DFT results

When antifluorite Li2O is calculated with r²SCAN, the theoretical E_g (direct) is 6.21 eV.

We ran r²SCAN, for the best-conducting or the mean polarisation on Mg3Hg2In in Pmma and found that its lowest plasmon energy (best-conducting or mean polarization) is 10.24 eV.

We ran r²SCAN, of the electrons alone, at long wavelengths on K3ScCl6 in P21/c and found that its n_max − n_min is 0.017 and its real part of the refractive index is 1.643.

We ran r²SCAN on Pt2InSe3 in P-3m1 and found that its theoretical density is 9.46 g/cm³, its signed distance to the hull of all other phases (positive above) is 13 meV/atom, its cohesive energy per atom is 4.07 eV atom⁻¹ and its DOS at the Fermi level is 0.23 per eV per atom.

We ran GGA-PBEsol on InAl2PAs2 in P3m1 and found that its theoretical density is 4.084 g/cm³, its average nearest-neighbor distance is 2.445 Å, its length of lattice vector a is 4.058 Å, its lattice parameter c is 9.969 Å and its mean bond length between the In site and its 4 nearest neighbours is 2.577 Å.

When HfTi2Se3S3 in R3 is calculated with r²SCAN+D4, the V/N is 22.1 Å^3/atom.

We ran LDA on aluminum-site cadmium (4-fold site) in PtCuAl4 in R-3m (sublattice concentration 1/16) and found that its ΔE_sub is 1.20 eV.

When (PH3)(HF)2 in P1 is calculated with r²SCAN+D4, the theoretical density is 1.28 g/cm³ and the signed distance to the hull of all other phases (positive above) is 59 meV/atom.

When Mg6AuSb2 in P63/mcm is calculated with r²SCAN, the formation energy per atom is -0.04 eV atom⁻¹.

We ran r²SCAN on HBO2 in R3 and found that its theoretical E_g (direct) is 7.35 eV.

When LiSiON in Pmn21 is calculated with r²SCAN, the formation energy per atom is -2.00 eV atom⁻¹.

When TiTaRu2 in P4/mmm is calculated with LDA, the formation energy per atom is -0.52 eV atom⁻¹.